Simulation summary

| compound | symmetry | case | theory | enthalpy with the C2/m phase taken as zero [meV atom⁻¹] |
|---|---|---|---|---|
| BiP | R3m, rhombohedral | pressure: 0.5 GPa | PBEsol | -24.77 |